Task: estimate the r2SCAN result for ScHf5Zr2 [Fmm2].
Answer: unscreened plasma energy of free electrons 3.52 eV, least unscreened plasma energy over polarisations 3.21 eV, lowest plasmon 16.42 eV, sunlight absorbed by an opaque piece 41 %, daylight through a 10 nm film 17 % and width of hyperbolic range 0.00 eV